Simulation summary

VB2(10-12) contact on c-BN(110); r²SCAN+rVV10 with HSE06 band edges (remark: this method failed a lab check: a barrier's change between two metals on one substrate); Schottky barrier height for electrons: 3.07 eV; Schottky barrier height for holes: 2.72 eV
MgB2(10-10) contact on PtS(100); r²SCAN+rVV10 with HSE06 band edges (remark: this method failed a lab check: a barrier's change between two metals on one substrate); Schottky barrier height for electrons: 0.62 eV; Schottky barrier height for holes: 0.94 eV
Ru/AlP(001); r²SCAN with HSE06 band edges (remark: this method failed a lab check: a barrier's change between two contacts on one III–V crystal; this method failed a lab check: a barrier's change between two nitrides or other such compounds on Si or Ge); Schottky barrier height for electrons: 0.78 eV; Schottky barrier height for holes: 1.48 eV
ScSe(100) contact on Sb2S3(100); r²SCAN+rVV10 with HSE06 band edges (remark: this method failed a lab check: a barrier's change between two metals on one substrate); Schottky barrier height for electrons: 0.111 eV; Schottky barrier height for holes: 1.67 eV
Ni(001) on MgAl2O4(001) (spinel structure); r²SCAN+rVV10 with HSE06 band edges; Schottky barrier height for electrons: 3.31 eV
Cu(111)/B-type pentoxide-structured Nb2O5(110) interface; r²SCAN+rVV10 with HSE06 band edges; Schottky barrier height for electrons: 1.09 eV
Im-3m Fe(100) on Fm-3m CrN(100); r²SCAN+rVV10 with HSE06 band edges (remark: this method failed a lab check: a barrier's change between two metals on one substrate); Schottky barrier height for electrons: 0.341 eV; Schottky barrier height for holes: 1.28 eV
MoSe2 monolayer/Pd(110) interface; r²SCAN+rVV10 with HSE06 band edges (remark: this method failed a lab check: a barrier's change between two contacts, against spectra); Schottky barrier height for electrons: 0.963 eV; Schottky barrier height for holes: 0.842 eV
Pnma NiSi(111) on P-4m2 InGaP2(100) [zincblende (110)], fit 2; r²SCAN+rVV10 with HSE06 band edges (remark: this method failed a lab check: a barrier's change between two metals on one substrate); Schottky barrier height for electrons: 1.08 eV; Schottky barrier height for holes: 0.696 eV
Ni2Ga3/InP(110); r²SCAN with HSE06 band edges (remark: this method failed its lab check); Schottky barrier height for electrons: 0.39 eV; Schottky barrier height for holes: 0.95 eV
Ta2C(0001) contact on KF(100); r²SCAN+rVV10 with HSE06 band edges (remark: this method failed a lab check: a barrier's change between two metals on one substrate); Schottky barrier height for electrons: 1.26 eV; Schottky barrier height for holes: 7.14 eV
LaSi2 on ZnTe(110); r²SCAN with HSE06 band edges (remark: this method failed a lab check: a barrier's change between two contacts on one III–V crystal; this method failed a lab check: a barrier's change between two nitrides or other such compounds on Si or Ge); Schottky barrier height for electrons: 1.15 eV; Schottky barrier height for holes: 0.81 eV
VP4 on Si(001); r²SCAN with HSE06 band edges (remark: this method failed its lab check); Schottky barrier height for electrons: 0.49 eV; Schottky barrier height for holes: 0.63 eV
Sc3In/6H-SiC(000-1); r²SCAN with HSE06 band edges (remark: this method failed its lab check); Schottky barrier height for electrons: 0.79 eV; Schottky barrier height for holes: 2.12 eV
Fm-3m Al(110) on Fm-3m NaI(110), fit 3; r²SCAN+rVV10 with HSE06 band edges (remark: this method failed a lab check: a barrier's change between two metals on one substrate); Schottky barrier height for electrons: 1.74 eV; Schottky barrier height for holes: 2.73 eV
Ru/ZnO(10-10); r²SCAN with HSE06 band edges (remark: this method failed its lab check); Schottky barrier height for electrons: 0.24 eV; Schottky barrier height for holes: 2.26 eV [measured: Ru on ZnO: Schottky barrier for electrons 0.76 eV (film)]
Zr2Si(101) contact on GaP(110); r²SCAN+rVV10 with HSE06 band edges (remark: this method failed a lab check: a barrier's change between two metals on one substrate); Schottky barrier height for electrons: 1.08 eV; Schottky barrier height for holes: 1.13 eV
Cu(001)/Sn-terminated orthorhombic perovskite-structured CaSnO3(010) interface; r²SCAN+rVV10 with HSE06 band edges; Schottky barrier height for electrons: 1.30 eV
NiAs(10-11) contact on perovskite CaSnO3(010); r²SCAN+rVV10 with HSE06 band edges (remark: this method failed a lab check: a barrier's change between two metals on one substrate); Schottky barrier height for electrons: 1.17 eV; Schottky barrier height for holes: 3.04 eV
Zr2Rh/diamond(111); r²SCAN with HSE06 band edges (remark: this method failed its lab check); Schottky barrier height for electrons: 4.05 eV; Schottky barrier height for holes: 1.24 eV
Rh3Te2/Si(110); r²SCAN with HSE06 band edges (remark: this method failed its lab check); Schottky barrier height for electrons: 0.62 eV; Schottky barrier height for holes: 0.50 eV
VRh3 on diamond(110); r²SCAN with HSE06 band edges (remark: this method failed its lab check); Schottky barrier height for electrons: 4.37 eV; Schottky barrier height for holes: 0.92 eV
VNi3(101) contact on AlInAs2(100) [zincblende (110)], fit 2; r²SCAN+rVV10 with HSE06 band edges (remark: this method failed a lab check: a barrier's change between two metals on one substrate); Schottky barrier height for electrons: 0.588 eV; Schottky barrier height for holes: 0.810 eV
YNi/diamond(100); r²SCAN with HSE06 band edges (remark: this method failed its lab check); Schottky barrier height for electrons: 4.71 eV; Schottky barrier height for holes: 0.58 eV
Sn/GaP(110); r²SCAN with HSE06 band edges (remark: this method failed a lab check: a barrier's change between two contacts on one III–V crystal; this method failed a lab check: a barrier's change between two nitrides or other such compounds on Si or Ge); Schottky barrier height for electrons: 1.34 eV; Schottky barrier height for holes: 0.893 eV
Be/AlAs(110); r²SCAN with HSE06 band edges (remark: this method failed a lab check: a barrier's change between two contacts on one III–V crystal; this method failed a lab check: a barrier's change between two nitrides or other such compounds on Si or Ge); Schottky barrier height for electrons: 0.64 eV; Schottky barrier height for holes: 1.35 eV
Hf3AlN(010) contact on ZnPdF6(0001); r²SCAN+rVV10 with HSE06 band edges (remark: this method failed a lab check: a barrier's change between two metals on one substrate); Schottky barrier height for electrons: 0.29 eV; Schottky barrier height for holes: 3.62 eV
P63/mmc AuSn(0001) on Pmn21 Ag3PS4(010); r²SCAN+rVV10 with HSE06 band edges (remark: this method failed a lab check: a barrier's change between two metals on one substrate); Schottky barrier height for electrons: 1.29 eV; Schottky barrier height for holes: 1.00 eV
WSi2N4 monolayer/TaS2 interface; r²SCAN+rVV10 with HSE06 band edges (remark: this method failed a lab check: a barrier's change between two contacts, against spectra); Schottky barrier height for electrons: 2.37 eV; Schottky barrier height for holes: 0.324 eV
NbRu(111) contact on InGaAs2(001) [zincblende (100)]; r²SCAN+rVV10 with HSE06 band edges (remark: this method failed a lab check: a barrier's change between two metals on one substrate); Schottky barrier height for electrons: 0.02 eV; Schottky barrier height for holes: 0.54 eV
NiSi2(110) contact on Ca2Ta2O7(110); r²SCAN+rVV10 with HSE06 band edges (remark: this method failed a lab check: a barrier's change between two metals on one substrate); Schottky barrier height for electrons: 1.35 eV; Schottky barrier height for holes: 2.36 eV
Sb/Cd2SeTe(110); r²SCAN with HSE06 band edges (remark: this method failed a lab check: a barrier's change between two contacts on one III–V crystal; this method failed a lab check: a barrier's change between two nitrides or other such compounds on Si or Ge); Schottky barrier height for electrons: 0.12 eV; Schottky barrier height for holes: 0.98 eV